MnSbTe2I (space group C2/m, monoclinic) | r²SCAN+rVV10 | energy above hull: 10 meV/atom | cohesive energy: 2.95 eV/atom | density: 5.90 g/cm³ | formation energy with spin-orbit coupling: -0.399 eV/atom
As2Te5 (space group Fdd2) | the RPA on formation and cohesion (on r²SCAN's orbitals) | cohesive energy by the RPA: 2.30 eV per atom | formation energy by the RPA: 0.09 eV per atom
NbBaFrS4 (space group P2_1/m, monoclinic) | r²SCAN+rVV10 shifted to the HSE06 gap | refractive index at 589 nm (at 33° from c): 2.27 | refractive index at 589 nm (along b): 2.34 | refractive index at 589 nm (at 12° from a): 2.38
wollastonite (CaSiO3) (space group P-1, triclinic) | r2SCAN meta-GGA | strongest Raman line: 968 cm-1 | strongest Raman line percent of area: 23 | strongest Raman line efficiency: 20 ×10⁻⁹ per cm per sr | total Raman efficiency: 87 ×10⁻⁹ per cm per sr | mean electronic permittivity: 2.71